DFT results

Compound & Symmetry & System & Theory & Remark & Result \\
\hline
indium-gallium-zinc-oxygen glass (14.3 at.% In, 14.3 at.% Ga, 14.3 at.% Zn and 57.1 at.% O) & - & carbon-for-oxygen substitution (CO) & HSE & this method failed its lab check; a learned potential made the glass & standard deviation of the (+2/0) charge transition level above the VBM across sites 0.28 eV \\
K1 Li1 Mn1 O2 & C2/m, no. 12 & - & r²SCAN+U & - & r.m.s. amplitude of vibration of manganese parallel to the a axis at 298 K 0.084 Å; rms displacement of Mn along the b axis at 298 K 0.100 Å; u_rms,∥c(Mn, 298 K) 0.094 Å; r.m.s. amplitude of vibration of oxygen parallel to the a axis at 298 K 0.111 Å; rms displacement of O along the b axis at 298 K 0.093 Å; u_rms,∥c(O, 298 K) 0.104 Å \\
K-phase YSiO2N & C2/c, no. 15 & Si vacancy (VSi), Wyckoff site 8f, x = 0.22, y = 0.46, z = 0.12, optimal growth conditions for forming this defect & r²SCAN with HSE06 band edges & further charges may be stable; By its imaginary polar vibration the perfect crystal would distort at 0 K, and these numbers are for the undistorted form & energy of defect formation with the Fermi level at the gap centre 5.97 eV \\
Ag1 Ga6 La1 & P4/mmm, no. 123 & - & r²SCAN & - & Ga 4s electron count per atom (filled states) 1.1; centroid of the occupied Ga 4s PDOS (EF = 0) -6.74 eV; Ga 4p electron count per atom (filled states) 2.1; centroid of the occupied Ga 4p PDOS (EF = 0) -3.61 eV \\